Computed values

Calculations on CaFe2S4 [C2/c] with r2SCAN yield a unit cell volume (Z = 4) of 676.2 Å³.